When Rb2LaNb2O7 (Cmcm) is calculated with DFT-r2SCAN, the net magnetization is 0.00 μ_B/atom.

When ScCoSi3 (Cmmm) is calculated with DFT-PBE, the net magnetization is 0.00 μ_B/atom.

We ran DFT-r2SCAN on trigonal MnPd$_3$Al$_2$ (P$\bar{3}$m1) and found that its net magnetization is 0.00 μ_B/atom.

When LaCoSi2 (Cmcm) is calculated with DFT-PBEsol, the net magnetization is 0.00 μ_B/atom.

When rhombohedral BaSrPt (R3m) is calculated with DFT-r2SCAN, the net magnetization is 0.00 μ_B/atom.

We ran DFT-r2SCAN on cubic PdP$_3$ (Im$\bar{3}$) and found that its net magnetization is 0.00 μ_B/atom.

When BiPO4 (P21/m) is calculated with r2SCAN+rVV10, the net magnetization is 0.00 μ_B/atom.

When AgMnF₃ (I4/mcm) is calculated with DFT-HSE06, the net magnetization is 0.00 μ_B/atom.